xenotime-type scandium arsenate, gap: G0W0; the Bethe-Salpeter equation (on r²SCAN's bands); BSE binding energy of the lowest singlet exciton: 0.647 eV; energy separation from S_1 to the first bright excitonic state: 443 meV; energy difference ΔE between the first non-dark singlet state and the lowest singlet state: 336 meV; total oscillator strength per unit volume of the lowest-energy bright exciton: 0.11 per nm³; oscillator strength of the first bright exciton along its strongest polarization direction: 0.3 per nm³
SrZnGaP2 (space group R-3m, no. 166); r2SCAN meta-GGA; heat of formation: -0.80 eV per atom
LaYCo6Ni4 (space group P6/mmm, no. 191), double counting: fixed, kelvin: 600; PBEsol+DMFT at 600 K with a fixed double counting; magnetic-ion share of the DMFT DOS at the gap edge where that share is smaller (0 if gapless or if a wide band sets the gap): 0.0 %
Li3AgTe2 (space group Cmcm); an optimally tuned hybrid (PBE-based, with a spin-orbit correction); calculated energy difference ΔE_g between the smallest direct and fundamental band gaps using the optimally tuned (OT) hybrid: 0.00 eV